## SrTaF7 in P21/m, La on Sr's site
r²SCAN with HSE06 band edges results
remark: further charges may be stable; Its formation energy is below zero at every Fermi level, so either the crystal takes up this defect in bulk, or a competing phase that would limit it isn't listed
zero-phonon line (ZPL) for hole capture at q = 0: 6.02 eV
relaxation energy for hole capture in charge state 0: 1.30 eV
average vibrational quantum for hole capture by a center of charge 0: 66 meV
Huang–Rhys factor (lower bound) for hole capture in the 0 charge state: 19.7
classical activation energy for non-radiative capture of a hole by the defect with charge 0: 4.27 eV
emission peak energy for radiative hole capture in charge state 0: 4.72 eV

## NASICON-type NaSn2(PO4)3 in R-3c, oxygen vacancy, 36f site, fractional coordinates 0.02, 0.19, 0.91
r²SCAN with HSE06 band edges results
remark: further charges may be stable
zero-phonon line (ZPL) for hole capture at q = +1: 2.76 eV